Computed values

| compound | symmetry | method | bulk modulus B [GPa] |
|---|---|---|---|
| GdPSeS3 | No. 11 | r²SCAN+rVV10 | 27 |
| VMo2B2 | No. 127 | GGA-PBEsol | 311 |